Simulation summary

Calculations on NaBa₃NpO₆ (No. 167) with r2SCAN+U yield a cell volume (hexagonal axes, 66 atoms) of 1177 Å³ and a volume per atom of 17.83 Å³.
With DFT-r2SCAN, we obtain for Tl₃NbTe₄ (No. 217) a cell volume (Z = 2) of 590.6 Å³.
Calculations on CaSn₃F₁₂ (No. 12) with DFT-r2SCAN yield a cell volume of 589.8 Å³, a number of atoms in the cell of 32 and a volume per atom of 18.43 Å³.
Calculations on Y2IrAuC (P4/mmm) with MS0 yield a cell volume (Z = 1) of 95.62 Å³.
With DFT-PBE, we obtain for tetradymite Bi2Te2S (R-3m) a cell volume (hexagonal axes, 15 atoms) of 513.6 Å³.
With DFT-PBE, we obtain for HoNi2Ge (Pnma) a cell volume of 252.2 Å³ and a number of atoms in the cell of 16.
With r2SCAN+rVV10, we obtain for beta-copper(I) iodide (No. 164) a cell volume of 104.7 Å³ and a number of formula units Z of 2.
With DFT-r2SCAN, we obtain for La₂Sc₃Si₄ (No. 14) a cell volume (Z = 2) of 399.4 Å³.
Calculations on KRb₂SnPbCl₈ (No. 2) with DFT-PBEsol yield a cell volume (Z = 1) of 522.4 Å³ and a volume per atom of 40.19 Å³.
Calculations on Ge₇C (No. 156) with DFT-PBEsol yield a cell volume of 161.1 Å³, a number of formula units Z of 1 and a volume per atom of 20.14 Å³.
With DFT-PBEsol, we obtain for ferroelectric lithium tantalate a cell volume (hexagonal axes, 30 atoms) of 314.5 Å³ and a volume per atom of 10.48 Å³.
Calculations on PbZn3Te4 (P3m1) with DFT-PBE yield a cell volume (Z = 1) of 267.1 Å³ and a volume per atom of 33.38 Å³.
Calculations on Cs₄EuSi₂Te₆ (No. 162) with DFT-PBE yield a cell volume (Z = 1) of 600.5 Å³.
With HSEsol, we obtain for Cs₂Ba₃GeCl₄ (No. 71) a cell volume (Z = 2) of 750.4 Å³ and a volume per atom of 37.52 Å³.
Calculations on HfZrAu8 (P4/m) with N12 yield a cell volume (10 atoms) of 176.9 Å³ and a volume per atom of 17.69 Å³.
With DFT-r2SCAN, we obtain for Cr₂In (No. 139) a cell volume of 86.16 Å³, a number of atoms in the cell of 6 and a volume per atom of 14.36 Å³.